Computed values

Crystal	Symmetry	System	Functional	a-axis lattice thermal conductivity of a single 100 nm grain [W m-1 K-1]	b-axis lattice thermal conductivity of a single 100 nm grain [W m-1 K-1]	κ$_{L}$ along c in a single 100 nm grain [W m-1 K-1]
sodium scandium sulfide NaScS$_{2}$	R$\bar{3}$m	temp. 600 K	r2SCAN	3.3	3.3	1.2
La$_{2}$OSeF$_{2}$	R$\bar{3}$m	temp. 300 K	r2SCAN	3.2	3.2	1.6
lithium gold sulfide LiAuS	Fddd	temp. 300 K	r2SCAN	1.4	1.0	1.6
2H-LaBr$_{2}$	-	temp. 600 K	r2SCAN+rVV10	2.3	2.3	0.34
ScSbSe$_{3}$	R3m	temp. 600 K	r2SCAN+rVV10	1.6	1.6	0.41
ZnMgTeSe	R3m	temp. 300 K	r2SCAN+rVV10	7.5	7.5	4.6
scandium chloride ScCl$_{3}$	R$\bar{3}$	temp. 300 K	r2SCAN+rVV10	2.8	2.8	0.65
sodium erbium molybdenum oxide Na$_{5}$ErMo$_{4}$O$_{16}$	I4$_{1}$/a	temp. 300 K	r2SCAN	1.2	1.2	1.2
1111-type FeCaAsF	-	temp. 300 K	r2SCAN	6.4	6.4	2.2
magnesium phosphide MgP$_{4}$	P2$_{1}$/c	temp. 600 K	r2SCAN	2.3	3.0	3.0
Y$_{2}$CBr$_{2}$	R$\bar{3}$m	temp. 600 K	r2SCAN+rVV10	3.6	3.6	0.46
barium neodymium ruthenium oxide Ba$_{2}$NdRuO$_{6}$	C2/m	temp. 300 K	r2SCAN	1.9	1.9	2.0